| compound | symmetry | method | result |
|---|---|---|---|
| YBi2O4Br | No. 123 | PBEsol | volume of the unit cell (8 atoms) 135.7 Å³; volume per atom 16.97 Å³ |
| RuCuTi2 | Fm-3m | MS-B86bl | volume of the unit cell (Z = 4) 231.2 Å³ |
| wolframite InTaO4 | No. 13 | PBEsol | volume of the unit cell 145.3 Å³; number of formula units Z 2 |
| SnHfS3 | Pnma | PBEsol | volume of the unit cell 457.9 Å³; number of atoms in the cell 20; volume per atom 22.89 Å³ |
| TiMo4AlC2 | No. 187 | r²SCAN | volume of the unit cell 107.9 Å³; number of formula units Z 1; volume per atom 13.49 Å³ |
| Hf5Au4 | No. 139 | r²SCAN | volume of the unit cell 354.2 Å³; number of atoms in the cell 18 |
| CsCu4S3 | No. 123 | r²SCAN+rVV10 | volume of the unit cell 147.5 Å³; number of formula units Z 1 |
| Ca2Ni2O5 | No. 55 | r²SCAN | volume of the unit cell 197.6 Å³; number of atoms in the cell 18 |